First-principles data

r2SCAN+rVV10 predicts that orthorhombic C5H6Br2N2 (Cmce, No. 64) has a shortest H–N bond length of 1.01 Å, a shortest C–H bond length of 1.08 Å, a shortest C–N bond length of 1.32 Å, a shortest C–Br bond length of 1.88 Å and a shortest H–Br bond length of 2.35 Å.